DFT results

Compound; Space group; System; Functional; Remark; Result
tetragonal LaVO4; I41/amd; La 3d core level, reference: fcc lanthanum, in space group 225; r²SCAN; -; initial state part of the shift -3.69 eV
PdSb on ZnO(000-1); -; -; r²SCAN with HSE06 band edges; this method failed its lab check; "electron barrier 0.38 eV; hole barrier 2.12 eV"
NdP5O14; P2_1/c; -; r²SCAN; -; "bulk over shear modulus 1.52; longitudinal sound speed 5.66 km/s; transverse sound speed 3.35 km/s; mean sound speed 3.71 km/s; Debye temperature 470 K; minimum lattice thermal conductivity 1.2 W/(m K)"
(110)-oriented Na3TaSe4 surface; I-43m; -; r²SCAN+rVV10; -; surface energy 0.3 J/m2
cubic SrN2O6(100)/orthorhombic CaH2(100) heterostructure; -; -; r²SCAN+rVV10 with HSE06 band edges; -; "valence offset (film less substrate) -3.64 eV; conduction offset (film less substrate) -1.99 eV"
Sc3Pd2CuAl3; P-62m; -; r²SCAN; -; "absorption of a small sphere in water (400 to 700 nm) 17 μm²/μm³; absorption of a small sphere in water (700 to 1350 nm) 4.7 μm²/μm³"
CuInCr4S8; F-43m; Cu 2p core level, reference: copper, in space group 225; r²SCAN; -; "binding energy from the valence band top 931.70 eV; binding energy shift -1.00 eV; initial state part of the shift -1.64 eV; screening part of the shift 0.63 eV"
Pr3Pt3Sb4; I-43d; -; r²SCAN; -; "electrons per atom (filled shells, Sb 5p) 3.5; band centre from the Fermi level (filled shells, Sb 5p) -2.71 eV"